Calculated properties

Task: estimate the r²SCAN result for Na4Y3NpS8 (R-3m).
Answer: fully spin-polarised energy range at the top of the valence band 1.78 eV and absolute difference between majority- and minority-spin CBM energies 0.14 eV

Q: What does r²SCAN give for Sr2Ir3AuGa4 (P-4m2)?
A: The total DOS at the Fermi energy calculated with SOC is 0.45 per eV per atom.

Task: estimate the GGA-PBEsol result for SnCr4 (I4/m) (remark: without LO-TO splitting).
Answer: highest optical phonon frequency at Γ 334 cm⁻¹

Q: What does HSE06+SOC give for InGaSb (25% In)/InAs, (001) orientation, at the in-plane lattice constant of AlP0.0625Sb0.9375?
A: The CBO (InAs relative to In0.25Ga0.75Sb) is -0.782 eV, the VBO (In0.25Ga0.75Sb relative to InAs) is 0.631 eV, the calculated Eg(In0.25Ga0.75Sb) is 0.393 eV and the calculated Eg(InAs) is 0.243 eV.